Simulation summary

compound	space group	method	result
orthorhombic Pd3 Rb2 Se4	Fddd	r2SCAN+rVV10	volume of the unit cell 1889 Å³; number of atoms in the cell 72
trigonal Cl6 Re1 V1	P-31m	r2SCAN+U	unit cell volume 220.3 Å³; number of formula units Z 1
monoclinic Ge1 In2 Li2 S6	Cc	DFT-PBEsol	unit-cell volume 979.0 Å³; number of formula units Z 4
orthorhombic Mg1 Sr1 Zn2	Amm2	DFT-r2SCAN	volume of the conventional unit cell 199.5 Å³; number of formula units Z 2
tetragonal P1 Pt5 Ti1	P4/mmm	DFT-PBEsol	cell volume V 104.7 Å³; number of formula units Z 1
Ta3Ge2Si4	C2	PET-OMat-S (machine-learned potential)	unit cell volume (Z = 2) 274.9 Å³; volume per atom 15.27 Å³
tetradymite-type Bi₂TeSe₂	-	HSE06+D3	conventional cell volume (hexagonal axes) 433.9 Å³; number of formula units Z 3
TiFe2Cr	P4/mmm	MACE-MPA-0 (machine-learned potential)	cell volume (4 atoms) 49.15 Å³
RuVMo2N2	Amm2	DFT-PBEsol	volume of the unit cell 137.8 Å³; number of atoms in the cell 12; volume per atom 11.48 Å³
monoclinic Au2 Cd3 Sc2	C2/m	PET-MAD-S 1.6 (machine-learned potential)	conventional cell volume 288.2 Å³; number of atoms in the cell 14
La2Mo2Te5	P4/mmm	r2SCAN+rVV10	cell volume V 540.7 Å³; number of formula units Z 2; volume per atom 30.04 Å³
tetragonal Ba3 F2 Fe2 O5	I4/mmm	DFT-r2SCAN	unit-cell volume 356.9 Å³; number of atoms in the cell 24
trigonal Hg2 S1 Te1	P3m1	DFT-r2SCAN	unit cell volume 245.9 Å³; number of formula units Z 2; volume per atom 30.74 Å³
orthorhombic C1 Ge3 Pb1 Si3	Pmm2	GFN1-xTB (tight binding)	unit cell volume (8 atoms) 171.1 Å³
monoclinic AgMnF₄·4H₂O	P2₁/m	r2SCAN+U+rVV10	unit cell volume (Z = 2) 337.0 Å³
orthorhombic Al1 Pt5 Sc2	Pbam	DFT-r2SCAN	unit cell volume 253.0 Å³; number of formula units Z 2
RuCu2Al	Fm-3m	DFT-r2SCAN	unit cell volume 203.9 Å³; number of atoms in the cell 16
orthorhombic Ag1 Ni1 O4 Sn1	Imma	PBE+U	volume of the conventional unit cell 361.8 Å³; number of atoms in the cell 28
Cd5SeTe4	R3m	bond-order (force field)	unit cell volume (hexagonal axes) 979.8 Å³; number of formula units Z 3; volume per atom 32.66 Å³
SrScAl2	Amm2	DFT (LDA)	volume of the unit cell 189.5 Å³; number of formula units Z 2; volume per atom 23.69 Å³
tetragonal Ca1 Cl4 Cs1 Rb1	I4mm	AM05	volume of the conventional unit cell 490.2 Å³; number of atoms in the cell 14
CsNaRuF6	P312	DFT-r2SCAN	unit cell volume 179.9 Å³; number of formula units Z 1; volume per atom 19.99 Å³
LaAu2Si2	I4/mmm	DFT-PBE	unit cell volume (10 atoms) 198.3 Å³
orthorhombic In7 La3 Ni2	Cmmm	DFT-r2SCAN	unit-cell volume 599.0 Å³; number of formula units Z 2